Computed values

CuHg2AlTe4 [I-4] | DFT-HSE06 | volume of the conventional unit cell 498.1 Å³ | number of formula units Z 2
CdGaSbS [R3m, #160] | DFT-HSE06 | volume of the conventional unit cell (hexagonal axes, 12 atoms) 327.5 Å³ | volume per atom 27.29 Å³